{"formula": "ZrNbCu2Si4", "sg": "No. 99", "xc": "PBEsol", "electrical resistivity at 300 K [μΩ·cm]": 21}
{"formula": "Ta2V3Ge", "sg": "No. 194", "xc": "r2SCAN", "electrical resistivity at 300 K [μΩ·cm]": 109}
{"formula": "Ti3ZnC", "sg": "No. 221", "xc": "r2SCAN", "electrical resistivity at 300 K [μΩ·cm]": 32}
{"formula": "MoNiP", "sg": "No. 189", "xc": "r2SCAN", "electrical resistivity at 300 K [μΩ·cm]": 95}
{"formula": "WNi4", "sg": "I4/m", "xc": "PBEsol", "electrical resistivity at 300 K [μΩ·cm]": 27}
{"formula": "Pd6AlSe2", "sg": "No. 107", "xc": "r2SCAN", "electrical resistivity at 300 K [μΩ·cm]": 80}
{"formula": "HfTa3C4", "sg": "No. 221", "xc": "r2SCAN", "electrical resistivity at 300 K [μΩ·cm]": 20}
{"formula": "Sc2AsSe", "sg": "No. 194", "xc": "r2SCAN", "electrical resistivity at 300 K [μΩ·cm]": 27}
{"formula": "TaNi4Cu", "sg": "No. 216", "xc": "r2SCAN", "electrical resistivity at 300 K [μΩ·cm]": 31}
{"formula": "HoCo2Si2", "sg": "No. 139", "xc": "r2SCAN", "electrical resistivity at 300 K [μΩ·cm]": 13}
{"formula": "Nb5CN4", "sg": "No. 187", "xc": "r2SCAN", "electrical resistivity at 300 K [μΩ·cm]": 23}
{"formula": "DyRu2Si2", "sg": "No. 139", "xc": "r2SCAN", "electrical resistivity at 300 K [μΩ·cm]": 15}